Task: estimate the PBEsol+DMFT result for L12 TaCo3 [Pm-3m] (+0.75% shear strain between [001] and [110]).
Answer: Sommerfeld parameter γ 11.428 mJ/(mol K²)

Q: What does PBEsol+DMFT give for FeNiAl2 [P4/mmm, #123]?
A: The Sommerfeld parameter γ is 6.060 mJ/(mol K²).

Task: estimate the PBEsol+DMFT result for CaRh2GeP [I4mm, #107].
Answer: Sommerfeld parameter γ 6.650 mJ/(mol K²)

Task: estimate the PBEsol+DMFT result for Cd6Ni [R-3].
Answer: Sommerfeld parameter γ 5.964 mJ/(mol K²)

Q: What does PBEsol+DMFT give for Ni3Al2Si [P4/mmm, #123]?
A: The Sommerfeld parameter γ is 4.770 mJ/(mol K²).

Q: What does PBEsol+DMFT give for Y2AlCo2Ir [C2/m]?
A: The Sommerfeld parameter γ is 15.642 mJ/(mol K²).

Q: What does PBEsol+DMFT give for VZr2Se6 [P-31m, #162]?
A: The Sommerfeld parameter γ is 47.133 mJ/(mol K²).

Q: What does PBEsol+DMFT give for Ag2CuAlSe4 [I-4, #82] (+2.4% uniaxial strain along [001])?
A: The Sommerfeld parameter γ is 18.040 mJ/(mol K²).

Q: What does PBEsol+DMFT give for NbCo6Ti5 [Cmmm, #65] (at 2 GPa)?
A: The Sommerfeld parameter γ is 74.40 mJ/(mol K²).

Q: What does PBEsol+DMFT give for a film with its surfaces parallel to the (100) planes of BaPd2Sb2 (about 7 Å thick, with Pt for the outermost Pd)?
A: The Sommerfeld parameter γ is 6.820 mJ/(mol K²).

Q: What does PBEsol+DMFT give for BaSrRh2O6 [P3m1, #156] (+1.2% biaxial strain in the (0001) plane)?
A: The Sommerfeld parameter γ is 20.00 mJ/(mol K²).

Task: estimate the PBEsol+DMFT result for Co3Cu3Sn2 [Pmmm, #47].
Answer: Sommerfeld parameter γ 40.792 mJ/(mol K²)

Task: estimate the PBEsol+DMFT result for Hf2Nb2WC5 [R3m, #160] (-0.8% biaxial strain in the (0001) plane).
Answer: Sommerfeld parameter γ 6.47 mJ/(mol K²)

Task: estimate the PBEsol+DMFT result for SrLa2YRu [P4/mmm].
Answer: Sommerfeld parameter γ 10.415 mJ/(mol K²)

Q: What does PBEsol+DMFT give for Hf2ZrCr3N6 [P-62m, #189] (on the lattice of Hf2ZrMo3N6)?
A: The Sommerfeld parameter γ is 24.67 mJ/(mol K²).

Task: estimate the PBEsol+DMFT result for TaRhCo4 [F-43m, #216].
Answer: Sommerfeld parameter γ 63.54 mJ/(mol K²)

Task: estimate the PBEsol+DMFT result for Ni2Ga2Ge [P-3m1, #164].
Answer: Sommerfeld parameter γ 3.110 mJ/(mol K²)

Experimentally, Ni3Al (Pm-3m) has a Sommerfeld coefficient of 35.732 mJ/(mol K²).
Task: estimate the PBEsol+DMFT result for gamma′-trinickel aluminide (Ni3Al) [Pm-3m, #221].
Answer: Sommerfeld parameter γ 20.984 mJ/(mol K²)

Q: What does PBEsol+DMFT give for SrCu3O4 [Cmmm, #65]?
A: The Sommerfeld parameter γ is 25.432 mJ/(mol K²).

Task: estimate the PBEsol+DMFT result for a film with its surfaces parallel to the (110) planes of RuCo2Al (about 8 Å thick, with Pt for the outermost Al).
Answer: Sommerfeld parameter γ 48.04 mJ/(mol K²)

Q: What does PBEsol+DMFT give for Ti3InO [Cmcm]?
A: The Sommerfeld parameter γ is 9.765 mJ/(mol K²).

Task: estimate the PBEsol+DMFT result for Nb2BP [P63/mmc].
Answer: Sommerfeld parameter γ 3.008 mJ/(mol K²)

Q: What does PBEsol+DMFT give for β-Ti3Au [Pm-3n, #223]?
A: The Sommerfeld parameter γ is 10.704 mJ/(mol K²).

Task: estimate the PBEsol+DMFT result for Fe3Sn2 [R-3m, #166] (+3% biaxial strain in the (0001) plane).
Answer: Sommerfeld parameter γ 129.10 mJ/(mol K²)

Task: estimate the PBEsol+DMFT result for YNi2GeAs [I4mm, #107].
Answer: Sommerfeld parameter γ 5.685 mJ/(mol K²)

Q: What does PBEsol+DMFT give for a film with its surfaces parallel to the (001) planes of ScVSb (about 13 Å thick (on the ordered crystal's own axes))?
A: The Sommerfeld parameter γ is 9.510 mJ/(mol K²).

Task: estimate the PBEsol+DMFT result for MoW3 [Immm, #71].
Answer: Sommerfeld parameter γ 4.580 mJ/(mol K²)

Q: What does PBEsol+DMFT give for ZrNiGa [P6_3/mmc, #194]?
A: The Sommerfeld parameter γ is 8.094 mJ/(mol K²).

Task: estimate the PBEsol+DMFT result for C2CuN2Se2 [C2/m, #12].
Answer: Sommerfeld parameter γ 7.882 mJ/(mol K²)

Q: What does PBEsol+DMFT give for MnCrAl [P4/nmm]?
A: The Sommerfeld parameter γ is 7.440 mJ/(mol K²).

Q: What does PBEsol+DMFT give for Nd2Ni2GeSi [P-6m2]?
A: The Sommerfeld parameter γ is 25.446 mJ/(mol K²).

Q: What does PBEsol+DMFT give for V2CrCo (110) [P4/mmm, #123] (6.1 Å film)?
A: The Sommerfeld parameter γ is 31.836 mJ/(mol K²).